Simulation summary

## SrZrF6 [Cmme]
PBE0 results
total magnetic moment per formula unit: 0.00 μB

## Co6RuLu4Ge6 [Im-3m, cubic]
PBE results
net magnetic moment: 0.00 μB/formula unit

## Ni3Fe3Mn2 [P4mm, tetragonal]
r²SCAN results
remark: another spin order may be lower
magnetic moment per formula unit: 17.84 μB

## FeB2 [R-3m, rhombohedral]
r²SCAN results
net magnetic moment per formula unit: 0.00 μB

## Zr2GeH [I4/mcm, tetragonal]
r²SCAN results
total spin moment: 0.00 μB/formula unit

## Ni2Co5 [C2/m, monoclinic]
vdW-DF2 results
magnetic moment: 9.11 μB/formula unit

## MoIr2O6 [P42/mnm, tetragonal]
r2SCAN+U results
total magnetic moment per formula unit: 0.00 μB

## Cu6MnO8 [R-3m]
PBE results
remark: doubtful; another spin order may be lower
magnetic moment per formula unit: 2.85 μB

## Cu2BiO3 [P21/c, monoclinic]
r²SCAN results
total magnetic moment: 1.00 μB/formula unit

## AlAcO3 [P63/mmc, hexagonal]
r²SCAN results
magnetic moment: 0.00 μB per formula unit

## Pb2Ni2MnY [Amm2, orthorhombic]
PBE results
remark: another spin order may be lower
total spin moment: 1.31 μB/formula unit

## GaRuCo [P63/mmc, hexagonal]
OFR2 results
magnetic moment: 2.00 μB/formula unit